Crystal	Symmetry	Method	Result
C5H5CoN7O2	P21/c	r²SCAN+rVV10 shifted to the HSE06 gap	long-wavelength refractive index 1.84; optical dielectric constant 3.38; index of refraction at 589 nm 1.89; double refraction at long wavelengths 0.392; Δn(589 nm) 0.425; Abbe no. 22
PrNdN2	R-3m	r²SCAN shifted to the HSE06 gap	long-wavelength refractive index 3.87; optical dielectric constant 15.0; index of refraction at 589 nm 2.66; double refraction at long wavelengths 0.006; Δn(589 nm) 0.002; energy at which direct absorption first reaches 1 per micrometre 0.67 eV
Rb3LaBi2S6	C2/m	r²SCAN+rVV10 shifted to the HSE06 gap	long-wavelength refractive index 2.50; optical dielectric constant 6.25; index of refraction at 589 nm 2.71; double refraction at long wavelengths 0.195; Δn(589 nm) 0.267; Abbe no. 9.2
CsNpVCl6	P312	r²SCAN+U+rVV10 shifted to the HSE06 gap	long-wavelength refractive index 1.64; optical dielectric constant 2.70; index of refraction at 589 nm 1.67; double refraction at long wavelengths 0.039; Δn(589 nm) 0.046; Abbe no. 40
Sm(IO3)3·2H2O	P-1	r²SCAN+rVV10 shifted to the HSE06 gap	long-wavelength refractive index 1.93; optical dielectric constant 3.71; index of refraction at 589 nm 1.97; double refraction at long wavelengths 0.063; Δn(589 nm) 0.069; Abbe no. 31
AgCu2Cl6	P-1	r²SCAN+rVV10 shifted to the HSE06 gap	long-wavelength refractive index 2.47; optical dielectric constant 6.10; double refraction at long wavelengths 0.602; Δn(589 nm) 0.447; energy at which direct absorption first reaches 1 per micrometre 1.85 eV; calculated offset of the absorption onset above the band gap 0.75 eV
Li3AlMo2O6(AsO4)2	P-1	r²SCAN shifted to the HSE06 gap	long-wavelength refractive index 1.97; optical dielectric constant 3.88; index of refraction at 589 nm 2.02; double refraction at long wavelengths 0.186; Δn(589 nm) 0.212; Abbe no. 26
CsHgF4	C2/c	r²SCAN shifted to the HSE06 gap	long-wavelength refractive index 1.74; optical dielectric constant 3.03; index of refraction at 589 nm 1.93; double refraction at long wavelengths 0.157; Δn(589 nm) 0.373; energy at which direct absorption first reaches 1 per micrometre 2.17 eV
NiSbO2Cl	P21/m	r²SCAN+U+rVV10 shifted to the HSE06 gap	long-wavelength refractive index 2.16; optical dielectric constant 4.66; index of refraction at 589 nm 2.23; double refraction at long wavelengths 0.100; Δn(589 nm) 0.113; Abbe no. 22
rubidium ruthenate(VI)	Pnma	r²SCAN shifted to the HSE06 gap	long-wavelength refractive index 1.84; optical dielectric constant 3.40; index of refraction at 589 nm 1.92; double refraction at long wavelengths 0.045; Δn(589 nm) 0.051; energy at which direct absorption first reaches 1 per micrometre 2.72 eV
Ba2Cu2Cm2Ti2O11	P4/mmm	r²SCAN shifted to the HSE06 gap	long-wavelength refractive index 2.29; optical dielectric constant 5.26; index of refraction at 589 nm 2.43; double refraction at long wavelengths 0.217; Δn(589 nm) 0.337; energy at which direct absorption first reaches 1 per micrometre 2.71 eV
Gd4VO4Se4	C2/m	r²SCAN shifted to the HSE06 gap	long-wavelength refractive index 2.57; optical dielectric constant 6.63; index of refraction at 589 nm 2.82; double refraction at long wavelengths 0.231; Δn(589 nm) 0.545; energy at which direct absorption first reaches 1 per micrometre 1.92 eV